DFT results

compound & symmetry & system & theory & remark & result & measured \\
\hline
tetragonal CuInSe$_2$(110)/cubic BAs(110) junction & - & - & r²SCAN+rVV10 & - & work of separation 0.938 J/m²; shortest distance across 2.03 Å; interface dipole -0.354 eV & - \\
Ge2 Ni3 Sr1 & P6$_3$/mmc, No. 194 & - & r2SCAN & - & electron phonon coupling lambda 0.25; three lowest branches share of lambda 23 %; superconducting temperature 0.00 K; superconducting temperature anisotropic 0.00 K; Sommerfeld coefficient with phonon enhancement 7.6 mJ/(K² mol of formula units); states of both spins at Fermi level 0.43 per eV per atom & - \\
Ti2O3 & Ia-3 & - & MACE-MPA-0 (machine-learned potential) & - & longitudinal speed of sound in a polycrystal 6.936 km/s; transverse speed of sound in a polycrystal 2.854 km/s; elastic Debye temperature 436.4 K & Ti2O3 (α-Al2O3 type (trigonal), R-3c): Debye temperature 689.6 K (single crystal, 300 K, from elastic constants, from Hill average moduli, ultrasonic pulse); Ti2O3 (α-Al2O3 type, R-3c): longitudinal speed of sound 8.523 km/s (300 K, Hill average of single-crystal constants, ultrasonic pulse), transverse speed of sound 4.529 km/s (300 K, Hill average of single-crystal constants, ultrasonic pulse) \\
V3O4F2 & C2/m & - & r²SCAN+U & - & energy above hull 26 meV/atom; density 4.40 g/cm³ & - \\
ordered Hf$_{0.5}$Ti$_{0.5}$As$_{0.5}$Sb$_{0.5}$ & P3m1, No. 156 & P3m1 atomic arrangement with 12% mixed pairs & r²SCAN-L & - & density of states within about 0.4 eV of the Fermi level 0.604 states/eV per atom & - \\
Ta3VO8 & Cmmm & - & r2SCAN & - & volume 11.5 Å³/atom & - \\
melt-quenched amorphous 83ZnO·17Ga$_2$O$_3$ & - & - & r²SCAN+rVV10 & a learned potential made the glass & density 5.377 g/cm³; Young's modulus 89.814 GPa; mean coordination of the cations 4.184; mean bond length 1.952 Å; formation energy -1.694 eV/atom & - \\
Al1 N7 O2 Ra1 Si5 & P1, No. 1 & - & r2SCAN & - & bulk modulus 169 GPa & - \\
Cu1 Lu1 S3 Sr1 & Cmcm, No. 63 & point defect H$_\text{i}$, in the growth environment that most promotes this defect & r²SCAN with HSE06 band edges & - & formation energy with Fermi level in mid gap 1.78 eV & - \\
Mg3 N4 W1 & I-42m, No. 121 & - & HSE06 & - & computed least direct gap 4.41 eV & - \\
Ti5RhIr4 & P4/mmm & - & r2SCAN & - & interband ε2 (0.5 eV) 14; interband ε2 (0.75 eV) 10; interband ε2 (1 eV) 15; interband ε2 (1.25 eV) 18; interband ε2 (1.5 eV) 22; interband ε2 (2 eV) 26 & - \\
Be4 Pt1 Zn1 & F-43m, No. 216 & - & r2SCAN & - & energy of formation -0.44 eV/atom & - \\